Computed values

Crystal & Space group & Theory & States at the Fermi level [per eV per atom] \\
\hline
Pd8CuTe2 (palladium copper telluride) & Immm & r2SCAN & 0.38 \\
intermetallic CaIn2Bi2 & I4/mmm & r²SCAN+rVV10 & 0.41 \\
intermetallic La2RuAl & Cm & r2SCAN & 0.80 \\
BaZn2Ge2 (barium zinc germanide) & I4/mmm & r2SCAN & 0.31 \\
intermetallic BaMg4In & Cmcm & r2SCAN & 0.53 \\
intermetallic La2Rh4PdSn3 & P-4m2 & r2SCAN & 0.52 \\
intermetallic Cs2Au2Cd3 & C2/m & r2SCAN & 0.33 \\
Pd3Cd2In & Cmmm & r2SCAN & 0.35 \\
intermetallic Mg2Co3Ga5 & C2/c & r2SCAN & 0.37 \\
UPu2S6 (uranium plutonium sulfide) & Immm & r2SCAN & 0.36 \\
SrAgO2 (strontium silver oxide) & P4/mmm & r2SCAN & 0.15 \\
Sr2Pt4P3 (strontium platinum phosphide) & I-4m2 & r2SCAN & 0.53 \\
LaRhIrGe2 (lanthanum rhodium iridium germanide) & P4/nmm & r2SCAN & 0.57 \\
Fe3Co & P4/mmm & r2SCAN & 0.31 \\
intermetallic TiTaAl6 & P4/mmm & r2SCAN & 0.25 \\
intermetallic Sc2Pd5Au5 & C2/m & r2SCAN & 0.30 \\
intermetallic ScTiCoRu & F-43m & r2SCAN & 0.33 \\
NiRu3As4 (nickel ruthenium arsenide) & Pm & r2SCAN & 0.31 \\
intermetallic Sr2LaIr & Amm2 & r²SCAN+rVV10 & 0.51 \\
Ge2SbO6 & C2/c & r2SCAN & 0.087 \\
intermetallic LaFeCo2 & R-3m & r2SCAN & 0.60 \\
intermetallic CuAuBi & P-3m1 & r²SCAN+rVV10 & 0.31 \\
intermetallic Zr2FeIr & P4/mmm & r2SCAN & 0.53 \\
intermetallic MnAu2 & Pnma & r2SCAN & 0.36 \\
Sr2AuZn4Ge3 & P-4m2 & r2SCAN & 0.27 \\
intermetallic Ti6MnSn2 & P-62m & r2SCAN & 0.64 \\
CsBeMnSe3 (cesium beryllium manganese selenide) & Cmcm & r²SCAN+rVV10 & 0.36 \\
Y2PdSi (yttrium palladium silicide) & Amm2 & r2SCAN & 0.45 \\
YSc2ZrS4 & P2/m & r2SCAN & 0.53 \\
intermetallic LaAu & Cmcm & r2SCAN & 0.63 \\
Nb4SnB3 & P63/mmc & r2SCAN & 0.23 \\
intermetallic Pt3In7 & Im-3m & r2SCAN & 0.19 \\